{"compound": "Si2H4O2SSe", "space_group": "Pc", "system": "P = 1 GPa", "method": "DD-RSH-CAM", "calculated band-gap energy [eV]": 5.5}
{"compound": "Rb4SiO4", "space_group": "P-1", "method": "DFT (r2SCAN)", "calculated band-gap energy [eV]": 3.3}
{"compound": "CdMgSe2", "space_group": "P-4m2", "system": "biaxially strained by -2.4% in the (001) plane", "method": "HSEsol", "calculated band-gap energy [eV]": 2.3}
{"compound": "C4N6", "space_group": "Cmce", "method": "evGW0", "calculated band-gap energy [eV]": 5.0}